First-principles data

crystal, symmetry, case, theory, remark, highest-frequency Γ mode without LO–TO splitting [cm^-1]
Cu₂SiTe₃, "Cc, #9", -, r2SCAN+rVV10, without LO-TO splitting, 359
BaFGeSc, "P4/nmm, #129", -, r²SCAN, without LO-TO splitting, 253
BiIn₂Ni₃, "P6̄m2, #187", -, SevenNet-0 (machine-learned potential), without LO-TO splitting, 208
hexagonal yttrium disilicide, -, -, PBEsol, without LO-TO splitting, 416
LiNd2HO3, Immm, -, r²SCAN, without LO-TO splitting, 1454
CoGePtSi, "Pm, #6", -, SevenNet-0 (machine-learned potential), without LO-TO splitting, 369
Ti2WNi, Fm-3m, +0.5% uniaxial strain along [001], PBEsol, without LO-TO splitting, 281
F₆SrZn₂, "P3̄1m, #162", "ε = +2% along [11̄00], all other strain components zero", r²SCAN, without LO-TO splitting, 439